Computed values

With DFT (PBEsol), we obtain for GeO<sub>6</sub>TaY (space group P312) a volume of the conventional unit cell of 109.0 Å³ and a number of formula units Z of 1. With r2SCAN meta-GGA, we obtain for W3Rh (space group Pm-3n) a cell volume V (Z = 2) of 123.4 Å³. Calculations on Bi<sub>2</sub>P<sub>2</sub>S<sub>3</sub> (space group C2/m) with AM05 (remark: doubtful: the cells may differ in a second way, such as a distortion that only some of them made, so their differences needn't come from the stated change) yield a unit cell volume (14 atoms) of 304.0 Å³ and a volume per atom of 21.71 Å³. With r2SCAN meta-GGA, we obtain for Al<sub>2</sub>CoFeIr<sub>2</sub>Mn<sub>2</sub> (space group P-4m2) a unit cell volume of 105.3 Å³, a number of formula units Z of 1 and a volume per atom of 13.16 Å³. With r2SCAN+rVV10, we obtain for Zr(CO<sub>3</sub>)(OH)<sub>2</sub> (space group P2<sub>1</sub>) a unit cell volume of 150.3 Å³, a number of atoms in the cell of 18 and a volume per atom of 8.350 Å³. Calculations on Co<sub>2</sub>Ni<sub>3</sub>Pd<sub>4</sub> (space group C2/m) with PET-OMat-S (machine-learned potential) yield a volume of the conventional unit cell (Z = 2) of 234.1 Å³. Calculations on antiperovskite CInLa<sub>3</sub> with r2SCAN+rVV10 yield a cell volume V of 142.9 Å³ and a number of formula units Z of 1. Calculations on AsCaNSr<sub>2</sub> (space group P4/mmm) with B1WC yield a unit cell volume (Z = 1) of 120.5 Å³. Calculations on K2HgI3Br (space group Ama2) with r2SCAN+rVV10 yield a unit cell volume (Z = 4) of 1106 Å³. Calculations on Cu<sub>2</sub>GaInO<sub>4</sub> (space group P-3m1) with DFT (PBEsol) yield a volume of the conventional unit cell of 98.41 Å³ and a number of formula units Z of 1. Calculations on As3Se3O2 (space group I4/mmm) with rev-vdW-DF2 yield a volume of the unit cell of 582.0 Å³ and a number of atoms in the cell of 32. Calculations on NbS<sub>2</sub>Se<sub>2</sub>Sn (space group P2/m) with DFT-LDA yield a unit cell volume (Z = 1) of 132.9 Å³.